Computed values

SevenNet-l3i5 (machine-learned potential) gives Zr₄Ti₄ZnAg₃ (I4mm) a unit cell volume of 459.2 Å³ and a number of atoms in the cell of 24.
PBEsol predicts that In₃AlAs₂Sb₂ (Cmm2) has a unit cell volume of 477.7 Å³, a number of formula units Z of 2 and a volume per atom of 29.86 Å³.
PBEsol predicts that ordered Hf₂Ni₂Al₀.₅Ga₀.₅Sb (I4̄) has a unit cell volume of 419.5 Å³ and a number of atoms in the cell of 24.
PBEsol predicts that LuBiO₄ (P2₁/c) has a unit cell volume (Z = 4) of 310.3 Å³.
HSE06+D3(BJ) predicts that FeF₄ (I4̄2m) has a unit cell volume of 141.3 Å³ and a number of atoms in the cell of 10.
r2SCAN predicts that Nb2Ru7Co3 (Pm) (remark: doubtful) has a unit cell volume of 162.3 Å³ and a number of formula units Z of 1.
PBEsol gives HgFeAl₄Se₈ (F4̄3m) a unit cell volume (Z = 4) of 1218 Å³.
HSE06 gives HfScRh₂Cu₂Si₄ (C222) a unit cell volume of 294.2 Å³, a number of formula units Z of 2 and a volume per atom of 14.71 Å³.